First-principles data

Calculations on orthorhombic LaCoAg intermetallic in Pmma with r2SCAN yield a Co quadrupolar coupling magnitude of 10.9 MHz, a max. NQR freq. (Co) of 2.33 MHz, a principal EFG component V_zz at the Ag site of -8.89 ×10²¹ V/m² and an EFG asymmetry parameter η at the Ag site of 0.99.
With r2SCAN, we obtain for orthorhombic barium gold aluminum germanide (Ba2Au6AlGe) in Immm an Al quadrupolar coupling magnitude of 5.47 MHz, a max. NQR freq. (Al) of 1.56 MHz, a principal EFG component V_zz at the Ge site of -3.48 ×10²¹ V/m², a Ge quadrupolar coupling magnitude of 16.5 MHz and a max. NQR freq. (Ge) of 2.73 MHz.
Calculations on hexagonal NH4Ti(C2O4)2·2H2O in P6422 with r2SCAN+U+rVV10 yield a Ti quadrupolar coupling magnitude of 45.7 MHz and a max. NQR freq. (Ti) of 9.32 MHz.
Calculations on hexagonal cesium tetrafluoroaluminate in P-62m with r2SCAN yield an Al quadrupolar coupling magnitude of 6.48 MHz and a max. NQR freq. (Al) of 1.92 MHz.
With r2SCAN, we obtain for monoclinic Au2CuAl intermetallic in C2/m an Al quadrupolar coupling magnitude of 1.79 MHz and a max. NQR freq. (Al) of 0.514 MHz.
With r2SCAN, we obtain for La2CoAuN in P4/mmm a Co quadrupolar coupling magnitude of 73.7 MHz, a max. NQR freq. (Co) of 15.8 MHz, a N quadrupolar coupling magnitude of 0.076 MHz and a max. NQR freq. (N) of 0.061 MHz.
Calculations on monoclinic ClNbO8Pb2Se2 in P21 with r2SCAN yield a Cl quadrupolar coupling magnitude of 5.26 MHz and a max. NQR freq. (Cl) of 3.01 MHz.
Calculations on tetragonal TaPd2Ag intermetallic in P4/mmm with r2SCAN yield a Pd quadrupolar coupling magnitude of 3.39 MHz, a max. NQR freq. (Pd) of 1.02 MHz, a principal EFG component V_zz at the Ag site of 1.31 ×10²¹ V/m² and an EFG asymmetry parameter η at the Ag site of 0.00.
Calculations on monoclinic C7H3KN2O6 in C2/c with r2SCAN+rVV10 yield a N quadrupolar coupling magnitude of 1.18 MHz and a max. NQR freq. (N) of 0.902 MHz.
With r2SCAN, we obtain for rhombohedral indium niobium fluoride (InNbF6) in R-3m a Nb quadrupolar coupling magnitude of 14.7 MHz, a max. NQR freq. (Nb) of 2.45 MHz, a principal EFG component V_zz at the F site of 3.52 ×10²¹ V/m² and an EFG asymmetry parameter η at the F site of 0.45.
Calculations on cubic lanthanum nickel antimonide (La3Ni3Sb4) in I-43d with r2SCAN yield a Ni quadrupolar coupling magnitude of 1.67 MHz, a max. NQR freq. (Ni) of 0.837 MHz, a principal EFG component V_zz at the Sb site of -6.45 ×10²¹ V/m², an EFG asymmetry parameter η at the Sb site of 0.00, a Sb quadrupolar coupling magnitude of 84.7 MHz and a max. NQR freq. (Sb) of 25.4 MHz.
With r2SCAN+U, we obtain for orthorhombic cesium gadolinium cobalt oxide (CsGdCoO3) in Cmcm a Gd quadrupolar coupling magnitude of 656 MHz, a max. NQR freq. (Gd) of 348 MHz, a principal EFG component V_zz at the Co site of 9.18 ×10²¹ V/m², an EFG asymmetry parameter η at the Co site of 0.49, a Co quadrupolar coupling magnitude of 93.3 MHz and a max. NQR freq. (Co) of 19.5 MHz.
Calculations on orthorhombic calcium iridium arsenide (CaIrAs) in Cmcm with r2SCAN yield an As quadrupolar coupling magnitude of 38.0 MHz and a max. NQR freq. (As) of 20.1 MHz.
With r2SCAN, we obtain for orthorhombic calcium copper iridium nitride (Ca2CuIrN2) in Pmmm a Cu quadrupolar coupling magnitude of 50.8 MHz and a max. NQR freq. (Cu) of 26.5 MHz.
With r2SCAN, we obtain for orthorhombic strontium platinum germanide (SrPt3Ge) in Cmcm a Ge quadrupolar coupling magnitude of 41.9 MHz and a max. NQR freq. (Ge) of 6.98 MHz.
Calculations on triclinic BaF7Sb in P-1 with r2SCAN yield a Sb quadrupolar coupling magnitude of 14.9 MHz and a max. NQR freq. (Sb) of 4.19 MHz.
Calculations on tetragonal VMnPd2 intermetallic in P4/mmm with r2SCAN yield a Mn quadrupolar coupling magnitude of 7.18 MHz, a max. NQR freq. (Mn) of 2.15 MHz, a principal EFG component V_zz at the Pd site of 4.27 ×10²¹ V/m², an EFG asymmetry parameter η at the Pd site of 0.85, a Pd quadrupolar coupling magnitude of 68.2 MHz and a max. NQR freq. (Pd) of 18.5 MHz.
Calculations on rhombohedral B2O6SrTe in R-3 with r2SCAN yield a B quadrupolar coupling magnitude of 2.57 MHz, a max. NQR freq. (B) of 1.29 MHz, a principal EFG component V_zz at the Te site of 2.34 ×10²¹ V/m², an EFG asymmetry parameter η at the Te site of 0.00, a principal EFG component V_zz at the O site of 7.11 ×10²¹ V/m² and an EFG asymmetry parameter η at the O site of 1.
Calculations on orthorhombic LaMg2Co intermetallic in Cmcm with r2SCAN yield a Mg quadrupolar coupling magnitude of 4.80 MHz, a max. NQR freq. (Mg) of 1.37 MHz, a principal EFG component V_zz at the Co site of -5.22 ×10²¹ V/m², an EFG asymmetry parameter η at the Co site of 0.01, a Co quadrupolar coupling magnitude of 53.0 MHz and a max. NQR freq. (Co) of 11.4 MHz.
With r2SCAN, we obtain for HfZrN2 in P63/mmc a Zr quadrupolar coupling magnitude of 8.00 MHz, a max. NQR freq. (Zr) of 2.40 MHz, a principal EFG component V_zz at the N site of -0.55 ×10²¹ V/m², an EFG asymmetry parameter η at the N site of 0.00, a N quadrupolar coupling magnitude of 0.270 MHz and a max. NQR freq. (N) of 0.202 MHz.
Calculations on RbCuScS3 in Cmcm with r2SCAN yield a Cu quadrupolar coupling magnitude of 21.9 MHz, a max. NQR freq. (Cu) of 11.0 MHz, a principal EFG component V_zz at the Sc site of 1.82 ×10²¹ V/m², an EFG asymmetry parameter η at the Sc site of 0.30, a Sc quadrupolar coupling magnitude of 9.66 MHz and a max. NQR freq. (Sc) of 2.05 MHz.
Calculations on rhombohedral magnesium zirconium carbide (Mg2Zr2C) in R-3m with r2SCAN yield a Zr quadrupolar coupling magnitude of 27.2 MHz, a max. NQR freq. (Zr) of 8.16 MHz, a principal EFG component V_zz at the C site of 0.17 ×10²¹ V/m² and an EFG asymmetry parameter η at the C site of 0.00.
With r2SCAN+U+rVV10, we obtain for RbNa2MnBr6 in P1 a Mn quadrupolar coupling magnitude of 15.8 MHz and a max. NQR freq. (Mn) of 4.20 MHz.
With r2SCAN, we obtain for YbPdAl2 in Cmcm an Al quadrupolar coupling magnitude of 6.32 MHz and a max. NQR freq. (Al) of 1.84 MHz.